Calculated properties

DFT (PBEsol) predicts that Co₇Cu in Fm3̄m has a minimum optical phonon frequency ω_min at the Γ point (imaginary modes negative) of 122.1 cm-1.
SevenNet-l3i5 (machine-learned potential) predicts that Fe₈Co₄GaGe₃ in P4̄3m has a longitudinal sound speed in the polycrystalline material of 4.564 km/s, a polycrystalline transverse sound velocity of 1.823 km/s and a ΘD (elastic) of 270.5 K.
r2SCAN+rVV10 gives Y5Sb3 in P63/mcm an elongation of the crystal's equilibrium form of 1, a flatness of the Wulff construction of 1.06, a percentage area of the main crystallographic form in the equilibrium habit of 39 %, an average surface energy γ_avg of the Wulff particle of 1.106 J/m2, an E_f of a 5 nm nanoparticle of -0.881 eV per atom and a sphericity (Wulff construction) of 0.96.
r2SCAN meta-GGA predicts that eta-Hf₃N₂ in R3̄m has a ρ_calc of 13.50 g cm⁻³, an E_coh of 7.34 eV per atom and a DOS at the Fermi level of 0.251 per eV per atom.